RbC8 (Fddd)
functional: HSE06 + SOC
undoped conductivity σ divided by scattering time τ at 300 K: 360 ×10¹⁸ per Ω m s
undoped conductivity σ divided by scattering time τ at 600 K: 350 ×10¹⁸ per Ω m s
undoped conductivity σ divided by scattering time τ at 900 K: 350 ×10¹⁸ per Ω m s

O6 Pt1 Sr2 Zn1 (C2/m)
functional: HSE
theoretical band gap: 0.5 eV